Simulation summary

Calculations on VCu3Te2S2 (Cmm2) with DFT (r2SCAN) yield a 1D u_rms(Cu) at 298 K of 0.114 Å, a 1D u_rms(V) at 298 K of 0.083 Å, a 1D u_rms(Te) at 298 K of 0.099 Å and a 1D u_rms(S) at 298 K of 0.099 Å.